DFT results

With GGA-PBEsol, we obtain for Fr₂PBr₅ in I4mm a unit-cell volume (Z = 2) of 624.3 Å³ and a volume per atom of 39.02 Å³.